DFT results

Compound	Space group	Method	Remark	Result
β-CsBiS₂	P2₁/c	r2SCAN	-	unit cell volume (16 atoms) 554.5 Å³
Cd1 Hg1 S5 Zn3	R3m	PET-OMat-S (machine-learned potential)	-	conventional cell volume (hexagonal axes) 678.1 Å³; number of atoms in the cell 30
Cr2 Ir3 Ru3	Fmmm	r2SCAN	doubtful	unit cell volume 437.2 Å³; number of formula units Z 4
Mo2 S1 Se7 W2	Pm	GFN1-xTB (tight binding)	-	unit cell volume 228.7 Å³; number of atoms in the cell 12